Crystal; Symmetry; Functional; Static dielectric constant ε_0
CaAg2SiS4; I222; r²SCAN; 14